Calculated properties

Ta3Bi2Se6 (space group P63/mcm, No. 193) by r2SCAN+rVV10 => bandgap calculated with spin–orbit coupling (SOC) 0.00 eV
TlHgScSm (space group F-43m, No. 216) by DFT-r2SCAN (remark: 4f levels left out) => bandgap calculated with spin–orbit coupling (SOC) 0.00 eV
Ni2AuTe3 (space group P-3m1) by DFT-HSE06 => bandgap calculated with spin–orbit coupling (SOC) 0.00 eV
VCrTe4 (space group C2/m, No. 12) by r2SCAN+rVV10 => bandgap calculated with spin–orbit coupling (SOC) 0.00 eV
Pb4GaRb3 (space group Pmmn, No. 59) by DFT-r2SCAN => bandgap calculated with spin–orbit coupling (SOC) 0.00 eV
TcW4TaS12 (space group Pmmn, No. 59) by HSE06+D3 => bandgap calculated with spin–orbit coupling (SOC) 1.04 eV, ρ_calc 7.66 g/cc, energy relative to competing phases 12 meV per atom
Pt3AgO6 (space group Cmmm, No. 65) by DFT-r2SCAN => bandgap calculated with spin–orbit coupling (SOC) 0.00 eV
BiZn2K2As (space group P-6m2, No. 187) by DFT-HSE06 => bandgap calculated with spin–orbit coupling (SOC) 0.00 eV